First-principles data

crystal, space group, theory, result
orthorhombic InRh6Y5, #71, DFT (r2SCAN), yttrium 4d occupation number per atom 2.0; band center ε_4d − EF of occupied Y states -2.72 eV; rhodium 4d occupation number per atom 8.4; band center ε_4d − EF of occupied Rh states -2.54 eV; indium 5s occupation number per atom 1.1; band center ε_5s − EF of occupied In states -6.54 eV
MnFe4IrSi2, P-4m2, DFT (r2SCAN), manganese 3d occupation number per atom 6.0; band center ε_3d − EF of occupied Mn states -2.26 eV; iron 3d occupation number per atom 6.8; band center ε_3d − EF of occupied Fe states -2.60 eV; iridium 5d occupation number per atom 8.2; band center ε_5d − EF of occupied Ir states -4.02 eV
monoclinic CoCs4Cl6, #9, r2SCAN+U+rVV10, cesium 5p occupation number per atom 6.0; band center ε_5p − E_VBM of occupied Cs states -6.36 eV; cobalt 3d occupation number per atom 7.2; band center ε_3d − E_VBM of occupied Co states -2.80 eV; chlorine 3p occupation number per atom 5.7; band center ε_3p − E_VBM of occupied Cl states -1.15 eV
orthorhombic Ag2Mg9Ba3, #71, DFT (r2SCAN), barium 5p occupation number per atom 6.0; band center ε_5p − EF of occupied Ba states -14.10 eV; silver 4d occupation number per atom 9.9; band center ε_4d − EF of occupied Ag states -4.95 eV
orthorhombic GaCuRhMg, #47, DFT (r2SCAN), rhodium 4d occupation number per atom 8.7; band center ε_4d − EF of occupied Rh states -2.74 eV; copper 3d occupation number per atom 9.8; band center ε_3d − EF of occupied Cu states -3.53 eV; gallium 4s occupation number per atom 1.2; band center ε_4s − EF of occupied Ga states -7.50 eV
monoclinic Ag4LaBa3, #6, DFT (r2SCAN), barium 5p occupation number per atom 6.0; band center ε_5p − EF of occupied Ba states -14.30 eV; lanthanum 5d occupation number per atom 2.4; band center ε_5d − EF of occupied La states -1.43 eV; lanthanum 4f occupation number per atom 0.1; band center ε_4f − EF of occupied La states -1.97 eV
tetragonal RhRu2Zr3, #123, DFT (r2SCAN), zirconium 4d occupation number per atom 2.9; band center ε_4d − EF of occupied Zr states -3.14 eV; ruthenium 4d occupation number per atom 7.4; band center ε_4d − EF of occupied Ru states -2.97 eV; rhodium 4d occupation number per atom 8.3; band center ε_4d − EF of occupied Rh states -3.37 eV
monoclinic Pd6La2Ge, #12, DFT (r2SCAN), lanthanum 5d occupation number per atom 2.0; band center ε_5d − EF of occupied La states -2.97 eV; lanthanum 4f occupation number per atom 0.2; band center ε_4f − EF of occupied La states -2.56 eV; palladium 4d occupation number per atom 9.3; band center ε_4d − EF of occupied Pd states -3.19 eV
orthorhombic BiZrMg6, #38, DFT (r2SCAN), zirconium 4d occupation number per atom 3.9; band center ε_4d − EF of occupied Zr states -1.38 eV; bismuth 6s occupation number per atom 1.8; band center ε_6s − EF of occupied Bi states -11.78 eV; bismuth 6p occupation number per atom 4.4; band center ε_6p − EF of occupied Bi states -3.51 eV
orthorhombic Co8LaP5, #59, DFT (r2SCAN), lanthanum 5d occupation number per atom 2.4; band center ε_5d − EF of occupied La states -3.56 eV; lanthanum 4f occupation number per atom 0.3; band center ε_4f − EF of occupied La states -2.15 eV; cobalt 3d occupation number per atom 7.9; band center ε_3d − EF of occupied Co states -2.39 eV
orthorhombic AlY4Ge3, #25, DFT (r2SCAN), yttrium 4d occupation number per atom 2.1; band center ε_4d − EF of occupied Y states -1.88 eV; aluminum 3p occupation number per atom 2.3; band center ε_3p − EF of occupied Al states -2.15 eV; germanium 4s occupation number per atom 1.3; band center ε_4s − EF of occupied Ge states -8.79 eV
CsLiSi2O5, P21, DFT (r2SCAN), cesium 5p occupation number per atom 5.9; band center ε_5p − E_VBM of occupied Cs states -6.04 eV; silicon 3p occupation number per atom 0.9; band center ε_3p − E_VBM of occupied Si states -4.64 eV; oxygen 2p occupation number per atom 5.2; band center ε_2p − E_VBM of occupied O states -2.59 eV
rhombohedral Cu3K2RbP2, #166, DFT (r2SCAN), rubidium 4p occupation number per atom 6.0; band center ε_4p − E_VBM of occupied Rb states -12.21 eV; potassium 3p occupation number per atom 6.0; band center ε_3p − E_VBM of occupied K states -14.47 eV; copper 3d occupation number per atom 9.8; band center ε_3d − E_VBM of occupied Cu states -2.10 eV
orthorhombic Pt6Ca2GeP, #59, DFT (r2SCAN), platinum 5d occupation number per atom 9.1; band center ε_5d − EF of occupied Pt states -3.37 eV; germanium 4s occupation number per atom 1.5; band center ε_4s − EF of occupied Ge states -9.70 eV; germanium 4p occupation number per atom 3.0; band center ε_4p − EF of occupied Ge states -4.13 eV
tetragonal PtIr3La2Sb4, #115, DFT (r2SCAN), platinum 5d occupation number per atom 9.1; band center ε_5d − EF of occupied Pt states -3.58 eV; antimony 5s occupation number per atom 1.5; band center ε_5s − EF of occupied Sb states -10.44 eV; antimony 5p occupation number per atom 3.3; band center ε_5p − EF of occupied Sb states -4.25 eV
TaNiRhCu, I-4m2, DFT (r2SCAN), copper 3d occupation number per atom 9.7; band center ε_3d − EF of occupied Cu states -3.28 eV